First-principles data

* Sr2CaAu3Si6 [C2/m]: LDA volume of the conventional unit cell (24 atoms) 488.0 Å³
* cubic Cs2NaZnF6 [Fm-3m]: HSEsol volume of the conventional unit cell 645.9 Å³, number of formula units Z 4, volume per atom 16.15 Å³
* trigonal SiSn [P3m1]: SevenNet-0 (machine-learned potential) volume of the conventional unit cell 325.9 Å³, number of atoms in the cell 12
* monoclinic Rb2NaInBr4 [P2/m]: PBEsol volume of the conventional unit cell 281.3 Å³, number of atoms in the cell 8
* orthorhombic V2MoCr [Cmmm]: SevenNet-0 (machine-learned potential) volume of the conventional unit cell (Z = 2) 107.7 Å³
* triclinic NbSeSCl2 [P-1]: r2SCAN+rVV10 volume of the conventional unit cell 230.7 Å³, number of atoms in the cell 10, volume per atom 23.07 Å³
* Mg(HSeO3)2 [P21/c]: r2SCAN volume of the conventional unit cell 265.5 Å³, number of formula units Z 2
* trigonal WSn4S10 [P-3m1]: rVV10 volume of the conventional unit cell (15 atoms) 338.9 Å³
* rock salt LaP [Fm-3m]: PBEsol volume of the conventional unit cell 213.6 Å³, number of formula units Z 4
* hexagonal SrCuSn [P63/mmc]: vdW-DF3-opt1 volume of the conventional unit cell (Z = 2) 156.4 Å³, volume per atom 26.07 Å³
* tetragonal MnN [P4/mmm]: r2SCAN volume of the conventional unit cell (70 atoms) 656.6 Å³, volume per atom 9.380 Å³
* tetragonal Ta4NbW [P4/mmm]: PBEsol volume of the conventional unit cell (Z = 1) 103.4 Å³, volume per atom 17.23 Å³
* triclinic Cr3W3Os2S8 [P1]: HSE06 volume of the conventional unit cell (Z = 1) 242.3 Å³, volume per atom 15.14 Å³
* rhombohedral Ge2TeBr2 [R-3m]: rev-vdW-DF2 volume of the conventional unit cell (hexagonal axes, Z = 3) 428.7 Å³
* tetragonal YRh2Si2 [I4/mmm]: r2SCAN volume of the conventional unit cell (10 atoms) 162.3 Å³
* tetragonal Ti2Si [I4/mcm]: LDA volume of the conventional unit cell (Z = 4) 176.5 Å³
* orthorhombic Sc2Pt3Ge2 [Pbam]: r2SCAN volume of the conventional unit cell (Z = 2) 234.9 Å³
* tetragonal Mg6AuAg [P4/mmm]: EAM (force field) volume of the conventional unit cell 166.4 Å³, number of atoms in the cell 8
* hexagonal Rb2NaBi [P63/mmc]: PET-MAD-S 1.6 (machine-learned potential) volume of the conventional unit cell (8 atoms) 352.3 Å³, volume per atom 44.04 Å³
* tetragonal SrNbO2S [P4/mmm]: LAK volume of the conventional unit cell 85.41 Å³, number of formula units Z 1, volume per atom 17.08 Å³
* cubic PtBiSb [P213]: r2SCAN+rVV10 volume of the conventional unit cell (Z = 4) 288.5 Å³
* rhombohedral YInSe3 [R3c]: PBEsol volume of the conventional unit cell (hexagonal axes, Z = 6) 803.7 Å³, volume per atom 26.79 Å³
* hexagonal close-packed Ba: MACE-MPA-0 (machine-learned potential) volume of the conventional unit cell (2 atoms) 126.4 Å³
* rhombohedral AgSbO2 [R-3m]: SevenNet-l3i5 (machine-learned potential) volume of the conventional unit cell (hexagonal axes, Z = 3) 191.1 Å³, volume per atom 15.92 Å³
* orthorhombic KLaZr2O6 [Pmm2]: MACE-MPA-0 (machine-learned potential) volume of the conventional unit cell 147.5 Å³, number of formula units Z 1
* orthorhombic Ba2Re2O9 [P212121]: PBEsol volume of the conventional unit cell 745.7 Å³, number of formula units Z 4
* orthorhombic Be2PI [Pna21]: r2SCAN volume of the conventional unit cell (16 atoms) 320.2 Å³
* tetragonal HgSn2ZnO4 [P4/nmm]: r2SCAN+D3(BJ) volume of the conventional unit cell 241.4 Å³, number of formula units Z 2
* monoclinic In6BiSbTe4 [C2/m]: PET-OMAD-S (machine-learned potential) volume of the conventional unit cell 691.4 Å³, number of atoms in the cell 24
* rhombohedral Sn3SiGe4 [R3m]: optB88-vdW volume of the conventional unit cell (hexagonal axes) 682.9 Å³, number of atoms in the cell 24
* tetragonal Mn(NH2)2 [P42/nmc]: r2SCAN+U+rVV10 volume of the conventional unit cell 493.9 Å³, number of atoms in the cell 56, volume per atom 8.820 Å³
* orthorhombic Cu2Au2In5Sn3 [Fmm2]: HSE06 volume of the conventional unit cell 1103 Å³, number of atoms in the cell 48